Simulation summary

Crystal & Space group & Case & Functional & Volume [Å³ per atom] \\
\hline
LiTaPtZn & F-43m, #216 & - & r2SCAN meta-GGA & 14.5 \\
Sr7MgZr8(BO3)16 & R-3, #148 & no spin & r²SCAN0 & 11.8 \\
Ga2AlBP4 & P3m1, #156 & +3% biaxial strain in the (10-10) plane & r2SCAN meta-GGA & 19.0 \\
Ag2PtMoTe6 & P-6 & - & r²SCAN+rVV10 & 26.0 \\